First-principles data

* MnCr₂B₄ [Immm, no. 71]: PBEsol+DMFT electronic heat capacity coefficient γ 34.923 mJ/(mol K²)
* IrNi₂Pd₃ [Amm2, no. 38]: PBEsol+DMFT electronic heat capacity coefficient γ 34.806 mJ/(mol K²)
* Ca₄AuZn [P4/mmm, no. 123]: r2SCAN energy above hull 39 meV/atom, cohesive energy 2.58 eV/atom, states at Fermi level 0.71 per eV per atom, unenhanced Sommerfeld coefficient 10.02 mJ/(mol K²), density 3.92 g/cm³, formation energy with spin-orbit coupling -0.385 eV/atom
* Mn₃Ir [P6₃/mmc, no. 194]: PBEsol+DMFT electronic heat capacity coefficient γ 18.620 mJ/(mol K²)
* a-Ga₂₉S₂₄Sb₁₈Se₂₉: r2SCAN+rVV10 (remark: a learned potential made the glass) vibrational entropy at 300 K 4.43 k_B per atom, zero-point energy 31.0 meV/atom
* IrMn [P4/mmm, no. 123], [110], [001] shear strain component = +2.4%: PBEsol+DMFT electronic heat capacity coefficient γ 22.06 mJ/(mol K²)
* Hf₂ZrRu₃ [P4/mmm, no. 123]: r2SCAN energy above hull 1 meV/atom, cohesive energy 7.03 eV/atom, states at Fermi level 0.20 per eV per atom, unenhanced Sommerfeld coefficient 2.76 mJ/(mol K²), density 12.23 g/cm³, formation energy with spin-orbit coupling -0.820 eV/atom
* Ru2ZnAl3 [Cmmm]: PBEsol+DMFT electronic heat capacity coefficient γ 5.688 mJ/(mol K²)